Task: estimate the PBEsol+DMFT result for Pd₂Pt₂Ni₃ (space group Cmmm, orthorhombic) (lattice parameters set to Co₂Pt₂Ni₃ values).
Answer: coefficient of the T-linear term in the electronic heat capacity 60.949 mJ/(mol K²)

Q: What does PBEsol+DMFT give for Nb₂GaC (space group R3̄m, rhombohedral)?
A: The coefficient of the T-linear term in the electronic heat capacity is 4.696 mJ/(mol K²).

Task: estimate the PBEsol+DMFT result for Sr₈RuRh₃ (space group Pm3̄m, cubic).
Answer: coefficient of the T-linear term in the electronic heat capacity 33.53 mJ/(mol K²)

Task: estimate the PBEsol+DMFT result for MnCo2Al2Ga2 (space group P4mm) (1 + 1 superlattice).
Answer: coefficient of the T-linear term in the electronic heat capacity 36.512 mJ/(mol K²)